Calculations on tetragonal ZrVB2 (P4/mmm, #123) (on the lattice of ZrVC2) with DFT (LDA) yield a DOS within ~0.2 eV of E_F of 0.334 states/eV per atom and a mean Fermi speed of 6.703 10⁵ m/s.